formula	symmetry	theory	excess of the RPA's formation energy over the functional's [eV per atom]
OTi3Zn	No. 221	derived from r²SCAN and from the RPA on formation and cohesion (on r²SCAN's orbitals)	0.078